Simulation summary

Task: estimate the DFT-PBEsol result for TiCoRhSi (Cmme) (1/1 superlattice).
Answer: mean distance from Co to its 12 nearest neighbours 2.588 Å